crystal  symmetry  functional  result
Sc₁₆Cu₃₂Ga₁₅Ge  #229  r2SCAN  unit cell volume 1843 Å³; number of formula units Z 2; volume per atom 14.40 Å³
CuAu-ordered InGaSb2  P-4m2  PBEsol  unit cell volume (4 atoms) 125.4 Å³
ScGaN₂  #166  PBEsol  unit cell volume (hexagonal axes) 123.2 Å³; number of formula units Z 3
3C-silicon carbide  #216  LDA  unit cell volume 80.59 Å³; number of formula units Z 4
Y₃Pd₂Ag₃  #189  r2SCAN  unit cell volume 174.2 Å³; number of formula units Z 1
Nb3ReS4Se4  P3m1  r2SCAN+D3(BJ)  unit cell volume 243.5 Å³; number of formula units Z 1
marcasite FeS2  Pnnm  MACE-MPA-0 (machine-learned potential)  unit cell volume (Z = 2) 80.06 Å³
Sr2TiNbO6  I4/m  PBEsol  unit cell volume (Z = 2) 247.2 Å³; volume per atom 12.36 Å³
fcc scandium dihydride  -  PBE  unit cell volume 108.5 Å³; number of formula units Z 4; volume per atom 9.039 Å³
Fe₃Ni₂  #166  EAM (force field)  unit cell volume (hexagonal axes) 174.1 Å³; number of formula units Z 3
MgCuSb  #186  PBEsol  unit cell volume 115.3 Å³; number of formula units Z 2
NaCuHfSeS₂  #63  r2SCAN  unit cell volume 489.8 Å³; number of atoms in the cell 24